Q: What does r²SCAN give for CsAgAu₂Se₂ in C2/m, #12?
A: The lowest zone-centre optic mode frequency (negative when imaginary) is 39.31 1/cm, the ⟨ε_∞⟩ is 5.142 and the mean long-wavelength refractive index is 2.268.

Q: What does HSE give for TiFeB₂ in Amm2, #38?
A: The lowest zone-centre optic mode frequency (negative when imaginary) is 90.27 1/cm.

Task: estimate the GGA-PBEsol result for La3Rh2CdGa2 in Amm2.
Answer: lowest zone-centre optic mode frequency (negative when imaginary) 36.50 1/cm

Q: What does GGA-PBEsol give for In₄BiSb₃ in I4mm, #107 (remark: doubtful: it relaxed to a cell whose proportions differ from the given one's by over 8%)?
A: The lowest zone-centre optic mode frequency (negative when imaginary) is 32.44 1/cm.

Task: estimate the B3LYP result for HgMg3S3Se in R3m.
Answer: lowest zone-centre optic mode frequency (negative when imaginary) 32.48 1/cm

Task: estimate the MACE-MPA-0 (machine-learned potential) result for CdZn₄O₅ in R3m, #160 (+2% biaxial strain in the (0001) plane).
Answer: lowest zone-centre optic mode frequency (negative when imaginary) 42.54 1/cm

Task: estimate the MACE-MPA-0 (machine-learned potential) result for tetragonal perovskite SrRuO₃ in I4/mcm, #140 (+2% uniaxial strain along [001]).
Answer: lowest zone-centre optic mode frequency (negative when imaginary) -52.45 1/cm

Task: estimate the GGA-PBEsol result for ZrTi₂VN₄ in R3m, #160.
Answer: lowest zone-centre optic mode frequency (negative when imaginary) 148.1 1/cm

Task: estimate the r²SCAN result for CsKWO₂F₄ in Cm, #8.
Answer: lowest zone-centre optic mode frequency (negative when imaginary) 54.44 1/cm, ⟨ε_∞⟩ 2.444 and mean long-wavelength refractive index 1.563

Task: estimate the PET-OMAD-S (machine-learned potential) result for W₂N in P6₃/mmc, #194 (+1.6% biaxial strain in the (0001) plane, other dimensions held).
Answer: lowest zone-centre optic mode frequency (negative when imaginary) 90.85 1/cm

Task: estimate the PET-OMat-S (machine-learned potential) result for Be₃ZnSe₄ in P4̄3m, #215 (at 2.5 GPa).
Answer: lowest zone-centre optic mode frequency (negative when imaginary) 97.25 1/cm

Task: estimate the rVV10 result for AsAt₃ in R3̄, #148 (at 3 GPa).
Answer: lowest zone-centre optic mode frequency (negative when imaginary) 36.83 1/cm

Q: What does r²SCAN give for GaVO₄ in Pnc2, #30?
A: The lowest zone-centre optic mode frequency (negative when imaginary) is 138.3 1/cm.

Task: estimate the r²SCAN result for TiRhP in F4̄3m, #216.
Answer: lowest zone-centre optic mode frequency (negative when imaginary) 277.1 1/cm, κ_l,avg (300 K) 32.02 W/m-K and direction-averaged lattice contribution to the thermal conductivity at 300 K with every element isotopically pure 32.67 W/m-K

Q: What does GGA-PBEsol give for HfAlC2 in P4/mmm (+1.2% uniaxial strain along [001])?
A: The lowest zone-centre optic mode frequency (negative when imaginary) is 130.8 1/cm.

Task: estimate the GGA-PBEsol result for BaGa6 in P4/mmm.
Answer: lowest zone-centre optic mode frequency (negative when imaginary) -30.55 1/cm